Simulation summary

According to r2SCAN, a (10-10)-oriented surface of trigonal Cs3Sb2Br9 has a surface energy γ of 0.10 J m-2.
At the HLE17 level, Ga substituting for Fe in Ba3CaFe2O9 [P-3m1] (1 in 6) shows a net spin magnetic moment per cell of 1 μB and a largest on-site spin moment of 2.635 μB.
According to Vashishta (force field), wurtzite InP [P63mc] (under +1.5% shear between [11-20] and [0001]) has a lowest optical-branch frequency at the BZ center (negative for an imaginary mode) of 73.59 cm^-1.
According to r2SCAN, Ba2As6O11 [P1] has a bulk/shear modulus ratio of 1.74, a longitudinal elastic wave velocity (v_l) of 3.46 km/s, a transverse speed of sound of 1.97 km/s, an average elastic wave velocity v_m of 2.19 km/s, a θ_D of 254 K and a minimum phonon thermal conductivity of 0.62 W/mK.
At the r2SCAN level, Ag2Y2Se3S [Cm] (remark: signs depend on the cell's orientation) shows a second-harmonic generation coefficient d33 of 10.4 pm/V, a second-harmonic generation coefficient d11 of -9.38 pm/V, a second-harmonic generation coefficient d13 of 4.77 pm/V, a second-harmonic generation coefficient d31 of 3.86 pm/V, a second-harmonic generation coefficient d12 of -3.06 pm/V and a second-harmonic generation coefficient d32 of -1.79 pm/V.
According to r2SCAN, Al4SiO8 [C2/m] has a crystal density of 3.55 g/cm^3, an energy above the convex hull of competing phases of 62 meV/atom and an E_coh of 6.39 eV atom⁻¹. Experimentally, Al4SiO8 (mullite) has a density of 3.08 g/cm³ (white fused mullite, 77.7% Al2O3).
According to r2SCAN+U, Ni2SiP4O14 [C2/c] (calculated at 300 K) has a phonon thermal conductivity of 3.1 W/mK, a lattice thermal conductivity without isotope scattering of 3.1 W/mK, a lattice thermal conductivity at a grain size of 100 nm of 2.5 W/mK, a phonon thermal diffusivity of 1.4 mm²/s, a volumetric specific heat at constant volume of 2.20 MJ/(m³ K) and a heat-capacity-weighted anharmonic phonon linewidth as a percentage of frequency of 2.0.
At the r2SCAN level, CuAlMo2O8 [P-1] shows an incompressibility of 7 GPa.
According to r2SCAN+U, MnBa2TeO6 [Fm-3m] has a net magnetization of 0.00 μB per atom.
According to r2SCAN, AlMnSi [P4/nmm] has a modulus of rigidity of 82 GPa and an E-modulus of 204 GPa.
According to optB88-vdW, ZnMgNi3W [I4/mmm] has a DOS within ~0.4 eV of E_F of 0.554 states/eV per atom and a WNi3Zn2–WNi3Mg2 mixing energy (P4/mmm endmembers as reference) of -23.45 meV/atom.
At the r2SCAN level, recoil-free γ-ray resonance absorption by tin-119 in orthorhombic perovskite SnCdO3 shows a Sn isomer shift relative to CaSnO3 or SnO2 of 0.09 mm/s, a quadrupole splitting (QS) at the Sn site of -0.27 mm/s, an electric field gradient (EFG) V_zz at tin nuclei of 3.23 ×10²¹ V/m² and a (V_xx − V_yy)/V_zz at the Sn site of 0.22.